Simulation summary

When Sr2CaAl (P4mm) is calculated with r2SCAN, the net moment is 0.00 μB per formula unit.
We ran r2SCAN on Sc₂Zr₂Al₄C₇ (P-3m1) and found that its net moment is 0.00 μB/formula unit.
When Li₂TiS₃ (C2/m) is calculated with HSE06, the net magnetic moment is 0.00 μB per formula unit.
When CoPt (R3m) is calculated with r2SCAN+rVV10 (remark: another spin order may be lower), the magnetic moment per formula unit is 2.26 μB.
We ran PBEsol on Co₈SnGe (C2/m) (remark: another spin order may be lower) and found that its magnetic moment per formula unit is 9.54 μB.
We ran r2SCAN on W4Re8Al8Si15Bi4Sb (I4/mmm) and found that its magnetic moment per formula unit is 0.00 μB.
When MgB₂O₄ (C2/c) is calculated with r2SCAN+rVV10, the total magnetic moment per formula unit is 0.00 μB.
We ran PBEsol+SOC on Mn₃Co₅Ni₂ (P4/mmm) (remark: not the ground state) and found that its total spin moment per formula unit is 9.66 μB.
When Al2Ti7O15 (C2/m) is calculated with r2SCAN (remark: the magnetic order is undecided), the net magnetic moment is 3.23 μB per formula unit.
When LaAlH6 (R-3m) is calculated with r2SCAN, the total magnetic moment is 0.00 μB per formula unit.
When CoNi₆Cu₅ (Immm) is calculated with r2SCAN (remark: another spin order may be lower), the net moment is 5.08 μB per formula unit.
When CdI2-type CoI₂ is calculated with r2SCAN+rVV10 (remark: in its own antiferromagnetic order), the magnetic moment is 0.00 μB/formula unit.
We ran optB86b-vdW+U+SOC on Gd₂CN₂O₂ (P-3m1) (remark: other calculations of this phase find no net moment) and found that its net moment is 13.91 μB per formula unit.
When Ta₂Ge (Pnma) is calculated with r2SCAN, the total spin moment is 0.00 μB/formula unit.
We ran r2SCAN on Co₂PdPt₂ (C2/m) and found that its total magnetic moment is 5.12 μB per formula unit.
When Fe3Rh3Pt2 (P4/mmm) is calculated with r2SCAN (remark: the magnetic order is undecided), the net magnetic moment is 0.00 μB/formula unit.